Computed values

1. BiINiO6 (P-31c): r2SCAN meta-GGA energy above hull 0.0 meV/atom, cohesive energy 3.65 eV/atom, density 7.03 g/cm³, formation energy with spin-orbit coupling -0.776 eV/atom
2. BaCr2La2O9Ti (Cmmm): r2SCAN+U energy above hull 19 meV/atom, density 6.54 g/cm³
3. HoRbTe2 (R-3m): r2SCAN+rVV10 (remark: 4f levels left out) energy above hull 0.0 meV/atom, density 5.78 g/cm³, formation energy with spin-orbit coupling -1.627 eV/atom
4. Cu3Fe4O24V6 (P-1): r2SCAN+U energy above hull 0.0 meV/atom, density 3.99 g/cm³; vs experimental value: Cu3Fe4O24V6 (lyonsite, Pnma): density = 4.215 g/cm³ (single crystal, calculated from X-ray cell)
5. Cl6CuS2 (P-1): r2SCAN+rVV10 energy above hull 28 meV/atom, cohesive energy 2.47 eV/atom, density 2.65 g/cm³
6. CoO2Rb3 (Pnma): r2SCAN meta-GGA energy above hull 0.0 meV/atom, cohesive energy 3.27 eV/atom, density 3.94 g/cm³
7. Ca6Ga2N (Fm-3m): r2SCAN meta-GGA energy above hull 26 meV/atom, cohesive energy 3.10 eV/atom, density 2.75 g/cm³
8. BaCuNa2O8V2 (C2/c): r2SCAN+U energy above hull 0.0 meV/atom, density 4.24 g/cm³
9. Ca2LaN4Pa (P2/m): r2SCAN meta-GGA energy above hull 53 meV/atom, cohesive energy 5.79 eV/atom, density 6.45 g/cm³, formation energy with spin-orbit coupling -1.599 eV/atom
10. C14H15Br2NO (P-1): r2SCAN+rVV10 energy above hull 197 meV/atom, cohesive energy 4.77 eV/atom, density 1.93 g/cm³
11. BaCuO7P2 (P-1): r2SCAN meta-GGA energy above hull 0.0 meV/atom, cohesive energy 5.41 eV/atom, density 4.36 g/cm³
12. CoNp3O12Rb2 (R-3m): r2SCAN meta-GGA energy above hull 62 meV/atom, cohesive energy 5.51 eV/atom, density 6.36 g/cm³, formation energy with spin-orbit coupling -2.598 eV/atom
13. PaTe5Tl5 (C2/m): r2SCAN+rVV10 energy above hull 66 meV/atom, cohesive energy 3.31 eV/atom, density 7.53 g/cm³, formation energy with spin-orbit coupling -0.439 eV/atom
14. C20H12Cl2HgN2 (P2/c): r2SCAN+rVV10 energy above hull 339 meV/atom, cohesive energy 5.20 eV/atom, density 2.07 g/cm³, formation energy with spin-orbit coupling 0.075 eV/atom
15. Ca3EuCl4F4 (P4mm): r2SCAN meta-GGA energy above hull 6 meV/atom, cohesive energy 4.94 eV/atom, density 3.83 g/cm³
16. KTl2AgCl4 (Imma): r2SCAN+rVV10 energy above hull 56 meV/atom, cohesive energy 3.05 eV/atom, density 5.12 g/cm³, formation energy with spin-orbit coupling -1.253 eV/atom
17. K3Nd2SbTe6 (C2/m): r2SCAN+rVV10 (remark: 4f levels left out) energy above hull 8 meV/atom, density 4.92 g/cm³, formation energy with spin-orbit coupling -1.299 eV/atom
18. Cl8H2PuRb (P-1): r2SCAN+rVV10 energy above hull 45 meV/atom, cohesive energy 3.13 eV/atom, density 3.06 g/cm³, formation energy with spin-orbit coupling -1.516 eV/atom
19. FO3TeY (P2_1/m): r2SCAN meta-GGA energy above hull 26 meV/atom, cohesive energy 5.29 eV/atom, density 4.45 g/cm³, formation energy with spin-orbit coupling -2.654 eV/atom
20. BrCl4GaPb (C2/m): r2SCAN+rVV10 energy above hull 43 meV/atom, cohesive energy 3.14 eV/atom, density 3.55 g/cm³, formation energy with spin-orbit coupling -1.259 eV/atom
21. GeNa2O6Po (P-31c): r2SCAN meta-GGA energy above hull 21 meV/atom, cohesive energy 4.00 eV/atom, density 5.53 g/cm³, formation energy with spin-orbit coupling -1.406 eV/atom
22. CCl2N2Sr2 (C2/m): r2SCAN meta-GGA energy above hull 0.0 meV/atom, cohesive energy 5.16 eV/atom, density 3.20 g/cm³
23. CaVSi4O10 (P4/ncc): r2SCAN+U energy above hull 66 meV/atom, density 2.89 g/cm³
24. AgCaSe4U (Imma): r2SCAN+rVV10 energy above hull 72 meV/atom, cohesive energy 4.46 eV/atom, density 5.88 g/cm³, formation energy with spin-orbit coupling -1.306 eV/atom
25. Ba2O6SrU (R-3): r2SCAN meta-GGA energy above hull 7 meV/atom, cohesive energy 6.18 eV/atom, density 6.63 g/cm³, formation energy with spin-orbit coupling -3.366 eV/atom; vs experimental value: Ba2O6SrU (perovskite type): formation enthalpy = -3257.3 kJ/mol (298.15 K, solution calorimetry)
26. diopside (CaMgO6Si2): r2SCAN meta-GGA energy above hull 0.0 meV/atom, cohesive energy 6.21 eV/atom, density 3.27 g/cm³; vs experimental value: density = 3.25 g/cm³ (diopside, monoclinic)
27. C6H2Cl3OTl (C2/c): r2SCAN+rVV10 energy above hull 316 meV/atom, cohesive energy 4.86 eV/atom, density 3.42 g/cm³, formation energy with spin-orbit coupling -0.231 eV/atom
28. F6InLiSn (P-31c): r2SCAN meta-GGA energy above hull 57 meV/atom, cohesive energy 4.10 eV/atom, density 4.57 g/cm³, formation energy with spin-orbit coupling -2.707 eV/atom
29. ordered Cs0.25Na0.75PbBr3 (Im-3): r2SCAN+rVV10 energy above hull 59 meV/atom, cohesive energy 3.05 eV/atom, density 4.71 g/cm³, formation energy with spin-orbit coupling -1.278 eV/atom
30. AlO6VW (P-31c): r2SCAN+U energy above hull 84 meV/atom, density 6.50 g/cm³
31. CeClFI (R3m): r2SCAN+rVV10 energy above hull 3 meV/atom, cohesive energy 4.95 eV/atom, density 4.96 g/cm³, formation energy with spin-orbit coupling -2.946 eV/atom
32. KV2O4(IO3)3 (Ima2): r2SCAN meta-GGA energy above hull 4 meV/atom, cohesive energy 3.94 eV/atom, density 4.22 g/cm³, formation energy with spin-orbit coupling -1.253 eV/atom